compound & symmetry & theory & remark & result \\
\hline
amorphous Hf62Zr38 oxynitride with 47% N & - & r2SCAN+rVV10 & a learned potential made the glass & κ_min (Cahill-Pohl, 300 K) 0.95 W/m·K; Cahill-Pohl minimum thermal conductivity at high temperature 1.1 W/m·K; longitudinal sound speed cL 5.20 km s⁻¹; S-wave velocity 2.70 km s⁻¹ \\
NaZn(OH)3·3H2O & P-1, No. 2 & r2SCAN+rVV10 & - & unsigned quadrupole coupling constant (QCC) of Zn 7.11 MHz; highest-frequency Zn NQR line 2.03 MHz \\